Simulation summary

Task: estimate the PET-OMat-S (machine-learned potential) result for CaGeN<sub>2</sub> in #166.
Answer: wavenumber of the lowest-lying optical phonon at the Brillouin zone centre (negative if imaginary) 95.38 cm-1

Task: estimate the r²SCAN result for MoSi2-type PdTi<sub>2</sub> in #139 (+1.5% biaxial strain in the (001) plane).
Answer: wavenumber of the lowest-lying optical phonon at the Brillouin zone centre (negative if imaginary) 148.1 cm-1, ab-plane electron-phonon resistivity at 300 K 13.95 μΩ·cm, c-axis resistivity due to electron-phonon scattering at 300 K 21.97 μΩ·cm, total EPC strength λ 0.288 and electron mean free path λ (300 K) 7.665 nm

Q: What does LDA give for C<sub>2</sub>NbSi in #115?
A: The wavenumber of the lowest-lying optical phonon at the Brillouin zone centre (negative if imaginary) is 193.9 cm-1.

Q: What does EAM (force field) give for AgAl<sub>2</sub>Cu in #156 (remark: doubtful: it relaxed to a cell whose proportions differ from the given one's by over 8%)?
A: The wavenumber of the lowest-lying optical phonon at the Brillouin zone centre (negative if imaginary) is 68.04 cm-1.